Computed values

formula  space group  theory  result
tetragonal Au₂Nb₃  I4/mmm  OFR2  conventional cell volume 173.5 Å³; number of formula units Z 2
RuWP2  P63/mmc  DFT-r2SCAN  unit-cell volume (8 atoms) 114.3 Å³
FeB-type NiY  -  SevenNet-0 (machine-learned potential)  unit cell volume (8 atoms) 161.9 Å³
Ge5Si11  Pm  PET-OMAD-S (machine-learned potential)  cell volume 332.2 Å³; number of formula units Z 1; volume per atom 20.76 Å³
trigonal Cd₂Te₃Zn  P3m1  PET-OMat-S (machine-learned potential)  unit cell volume 408.6 Å³; number of formula units Z 2
rutile (O₂Ti)  -  PBE+D3(BJ)-ATM  unit cell volume (6 atoms) 62.90 Å³; volume per atom 10.48 Å³
tetragonal Ni₂Pd₂Pt₃  I4mm  EAM (force field)  unit cell volume 191.7 Å³; number of formula units Z 2
rhombohedral Cu₃Ni₂  R3̄m  DFT-PBEsol  unit cell volume (hexagonal axes, Z = 3) 162.8 Å³
monoclinic Ir₂MnSe₄  P2/m  DFT-r2SCAN  unit cell volume (7 atoms) 132.5 Å³
orthorhombic BaSi₂Y₃  Pbcm  DFT-r2SCAN  volume of the conventional unit cell (48 atoms) 1450 Å³; volume per atom 30.21 Å³
rock-salt CdSe  -  MS-B86bl  unit cell volume (8 atoms) 186.6 Å³
hexagonal Ca₄Cl₆O  P6₃mc  DFT-r2SCAN  unit-cell volume (Z = 2) 486.4 Å³
rhombohedral Br₃Cs₂I₃Zr  R3m  DFT-PBEsol  unit-cell volume (hexagonal axes) 1062 Å³; number of atoms in the cell 27
trigonal CS₂  P3̄m1  rVV10  volume of the conventional unit cell 44.25 Å³; number of atoms in the cell 3; volume per atom 14.75 Å³
rhombohedral Pb₃S₃SeSn  R3m  DFT-r2SCAN  unit cell volume (hexagonal axes, Z = 3) 643.2 Å³; volume per atom 26.80 Å³
orthorhombic FeSe  Cmme  DFT (LDA)  cell volume (8 atoms) 141.2 Å³